Q: What does r2SCAN meta-GGA give for Bi4O7 [P-1]?
A: The unit cell volume is 343.9 Å³ and the number of formula units Z is 2.

Task: estimate the PBEsol+D3(BJ) result for L12 LiAl3.
Answer: unit cell volume (4 atoms) 61.82 Å³ and volume per atom 15.45 Å³

Q: What does GGA-PBEsol give for rock-salt LaTe [Fm-3m]?
A: The unit cell volume (8 atoms) is 260.9 Å³.

Q: What does DFT-LDA give for rock-salt PbTe [Fm-3m]?
A: The unit cell volume (Z = 4) is 261.3 Å³ and the volume per atom is 32.66 Å³.

Q: What does MACE-MPA-0 (machine-learned potential) give for CaMgZn2Se4 [P1, triclinic]?
A: The unit cell volume (16 atoms) is 445.2 Å³.

Q: What does r²SCAN+U give for KAg2MoF6 [Fm-3m, cubic]?
A: The unit cell volume is 694.4 Å³, the number of atoms in the cell is 40 and the volume per atom is 17.36 Å³.

Q: What does PET-MAD-S 1.6+D3(BJ) (machine-learned potential) give for SrMgZn2H4F4 [Cmmm, orthorhombic]?
A: The unit cell volume (24 atoms) is 282.1 Å³.

Task: estimate the DFT-LDA result for MgY2Au [P4/mmm].
Answer: unit cell volume 92.07 Å³, number of formula units Z 1 and volume per atom 23.02 Å³

Q: What does PET-MAD-S 1.6 (machine-learned potential) give for FrLuO2 [P6_3/mmc, hexagonal]?
A: The unit cell volume (Z = 2) is 150.4 Å³.

Task: estimate the r²SCAN+rVV10 result for thorium digermanide (ThGe2) [Cmmm, orthorhombic].
Answer: unit cell volume 279.0 Å³ and number of atoms in the cell 12

Q: What does GGA-PBEsol give for RbLaIn2Cl6 [R3, rhombohedral]?
A: The unit cell volume (hexagonal axes, 30 atoms) is 1053 Å³.

Q: What does r²SCAN+D3(BJ) give for KIn2TaSe4 [I-42m, tetragonal]?
A: The unit cell volume (16 atoms) is 479.7 Å³.

Q: What does SCAN give for tin disulfide (SnS2) [Pnnm, orthorhombic]?
A: The unit cell volume is 156.6 Å³, the number of formula units Z is 2 and the volume per atom is 26.11 Å³.

Q: What does r²SCAN+D3(BJ) give for C14H10Br2 [P2_1/c, monoclinic]?
A: The unit cell volume (Z = 2) is 579.4 Å³ and the volume per atom is 11.14 Å³.

Task: estimate the HSE03 result for Sr2LiAgIn4Si2 [Amm2, orthorhombic].
Answer: unit cell volume 486.0 Å³, number of formula units Z 2 and volume per atom 24.30 Å³

Task: estimate the r²SCAN+U result for NaMo2(PO4)3 [C2, monoclinic].
Answer: unit cell volume 963.4 Å³ and number of atoms in the cell 72

Task: estimate the r2SCAN meta-GGA result for Be2Ge2PAs3 [C2, monoclinic].
Answer: unit cell volume (16 atoms) 306.7 Å³ and volume per atom 19.17 Å³

Q: What does mBEEF give for strontium orthosilicate (Sr2SiO4) [Fddd, orthorhombic]?
A: The unit cell volume (Z = 8) is 861.6 Å³ and the volume per atom is 15.39 Å³.

Q: What does r2SCAN meta-GGA give for Cu2BeSiSe4 [I-42m, tetragonal]?
A: The unit cell volume (16 atoms) is 315.4 Å³.

Q: What does r2SCAN meta-GGA give for barium (Ba) [Im-3m, cubic]?
A: The unit cell volume (2 atoms) is 130.1 Å³.

Task: estimate the HSE06 hybrid DFT result for antiperovskite Sc3InN.
Answer: unit cell volume (5 atoms) 88.06 Å³

Q: What does r²SCAN+rVV10 give for YNiTiS5 [P-1, triclinic]?
A: The unit cell volume (32 atoms) is 627.5 Å³.

Task: estimate the GGA-PBEsol result for Zn6HgS6Se [R3m, rhombohedral].
Answer: unit cell volume (hexagonal axes, 42 atoms) 858.4 Å³ and volume per atom 20.44 Å³

Task: estimate the GGA-PBE result for boron antimonide (BSb) [Pm-3m, cubic].
Answer: unit cell volume 32.78 Å³ and number of atoms in the cell 2